Calculated properties

Mg$_2$PaS$_6$Y in R3 by r2SCAN + spin-orbit coupling -> valence-band spin splitting 56 meV, CB spin splitting 32 meV
CuRbS$_2$Zn in Cmme by r2SCAN + spin-orbit coupling -> valence-band spin splitting 0.00 meV, valence-band spin-splitting coefficient α 0.00 eV Å, CB spin splitting 0.00 meV, CB spin-splitting coefficient α 0.00 eV Å
C12H8Cl2N2O4S in P-1 by r2SCAN + spin-orbit coupling -> valence-band spin splitting 0.00 meV, valence-band spin-splitting coefficient α 0.00 eV Å, CB spin splitting 0.00 meV, CB spin-splitting coefficient α 0.00 eV Å
Ga$_2$GeO$_4$ in Ama2 by r2SCAN + spin-orbit coupling -> valence-band spin splitting 0.00 meV, CB spin splitting 24 meV
Cd2Si2As3P in C2 by r2SCAN + spin-orbit coupling -> valence-band spin splitting 8 meV, valence-band spin-splitting coefficient α 0.30 eV Å, CB spin splitting 0.00 meV, CB spin-splitting coefficient α 0.08 eV Å
BaCd$_2$Cs$_2$S$_4$ in C2/m by r2SCAN + spin-orbit coupling -> valence-band spin splitting 0.00 meV, valence-band spin-splitting coefficient α 0.00 eV Å, CB spin splitting 0.00 meV, CB spin-splitting coefficient α 0.00 eV Å
NaVOF$_4$·H$_2$O in Pna2$_1$ by r2SCAN + spin-orbit coupling -> valence-band spin splitting 0.00 meV, CB spin splitting 0.00 meV
AuI$_4$O$_{12}$Tl in C2 by r2SCAN + spin-orbit coupling -> valence-band spin splitting 4 meV, valence-band spin-splitting coefficient α 0.12 eV Å, CB spin splitting 14 meV, CB spin-splitting coefficient α 0.11 eV Å